As1 In2 Sb1 (Cm, No. 8) | DFT (PBEsol) | conventional cell volume: 501.7 Å³ | number of formula units Z: 4 | volume per atom: 31.36 Å³
Ca2Mg3Al (R-3m) | r2SCAN meta-GGA | conventional cell volume (hexagonal axes, 18 atoms): 471.2 Å³
Hf2 Nb1 Se2 Te4 (P3m1, No. 156) | rVV10 | conventional cell volume (9 atoms): 253.7 Å³
La6ZnBi2 (P-62m) | DFT (PBEsol) | conventional cell volume: 282.9 Å³ | number of formula units Z: 1
discandium carbide (P-3m1, No. 164) | r2SCAN meta-GGA | conventional cell volume: 54.09 Å³ | number of formula units Z: 1
ThIrPb (P-62m) | r2SCAN+rVV10 | conventional cell volume: 209.4 Å³ | number of formula units Z: 3
Bi1 Na1 O2 (C2/c, No. 15) | revPBE | conventional cell volume: 263.8 Å³ | number of formula units Z: 4
Cs4RbKP2 (P-6m2) | HSE06 hybrid DFT | conventional cell volume: 347.0 Å³ | number of formula units Z: 1
Ba2BiI (R-3m) | HSE06 hybrid DFT | conventional cell volume (hexagonal axes, 12 atoms): 568.6 Å³
Mg2TaN3 (C2/c) | r2SCAN meta-GGA | conventional cell volume: 247.4 Å³ | number of formula units Z: 4 | volume per atom: 10.31 Å³
Cu2 Ge2 La1 (I4/mmm, No. 139) | DFT (PBEsol) | conventional cell volume (Z = 2): 175.8 Å³
Cu1 La3 Pt2 (Pnma, No. 62) | r2SCAN+rVV10 | conventional cell volume: 604.8 Å³ | number of atoms in the cell: 24
Hg3 Te4 Zn1 (P-4m2, No. 115) | PET-OMAD-S (machine-learned potential) | conventional cell volume: 263.0 Å³ | number of formula units Z: 1
Al1 Ba3 O5 (Pnma, No. 62) | r2SCAN meta-GGA | conventional cell volume (36 atoms): 618.1 Å³
La1 Pd1 Si1 (P-6m2, No. 187) | DFT (PBEsol) | conventional cell volume (3 atoms): 65.22 Å³
rock salt aluminum arsenide (Fm-3m, No. 225) | SCAN | conventional cell volume: 145.0 Å³ | number of atoms in the cell: 8 | volume per atom: 18.13 Å³
Ti2Mn3Ge (P63/mmc) | r2SCAN meta-GGA | conventional cell volume (Z = 2): 170.0 Å³ | volume per atom: 14.17 Å³
MoCrAlC (P63mc) | DFT (PBEsol) | conventional cell volume: 95.65 Å³ | number of atoms in the cell: 8
Ca1 H2 O2 (P-3m1, No. 164) | PBEsol+D3(BJ) | conventional cell volume (5 atoms): 50.34 Å³ | volume per atom: 10.07 Å³
Mo1 Se8 Sn2 Ti1 (C2/m, No. 12) | PET-OMat-S (machine-learned potential) | conventional cell volume: 632.6 Å³ | number of formula units Z: 2 | volume per atom: 26.36 Å³
Ca1 F6 Na1 Sc1 (C2/c, No. 15) | r2SCAN meta-GGA | conventional cell volume (36 atoms): 441.4 Å³ | volume per atom: 12.26 Å³
SrZrPt2Zn2 (P-3m1) | r2SCAN meta-GGA | conventional cell volume (6 atoms): 124.3 Å³
half-Heusler TiPdSn | r2SCAN meta-GGA | conventional cell volume (12 atoms): 235.6 Å³
Ca2 Cd1 P2 (Cmc2_1, No. 36) | HSE06 hybrid DFT | conventional cell volume (Z = 4): 477.2 Å³ | volume per atom: 23.86 Å³
BST50 (R3m, No. 160) | r2SCAN meta-GGA | conventional cell volume (hexagonal axes): 374.7 Å³ | number of atoms in the cell: 30
H2 Na1 Rb1 (P4/mmm, No. 123) | PET-OMAD-S (machine-learned potential) | conventional cell volume (4 atoms): 83.41 Å³ | volume per atom: 20.85 Å³
Co1 Fe8 Pd1 Pt6 (P-1, No. 2) | r2SCAN meta-GGA | conventional cell volume: 218.3 Å³ | number of formula units Z: 1
Bi1 La3 O3 (C2/m, No. 12) | MACE-MPA-0 (machine-learned potential) | conventional cell volume: 635.0 Å³ | number of atoms in the cell: 28 | volume per atom: 22.68 Å³
In3 Te1 (Imm2, No. 44) | r2SCAN+rVV10 | conventional cell volume: 230.8 Å³ | number of formula units Z: 2 | volume per atom: 28.85 Å³
Cs1 I8 Rb3 (Cm, No. 8) | DFT (PBEsol) | conventional cell volume: 1211 Å³ | number of atoms in the cell: 24
Ag2 Hf1 O6 W1 (C2, No. 5) | DFT (PBE) | conventional cell volume: 334.4 Å³ | number of formula units Z: 2 | volume per atom: 16.72 Å³
Ru3 Si2 (P-6m2, No. 187) | DFT (PBEsol) | conventional cell volume: 72.10 Å³ | number of formula units Z: 1 | volume per atom: 14.42 Å³